Calculated properties

HfZrGe2 (Pmc21, no. 26) by HSE06 → calculated Eg^SOC 0.00 eV
La2Pt4AuAl3 (P-4m2) by r2SCAN → calculated Eg^SOC 0.00 eV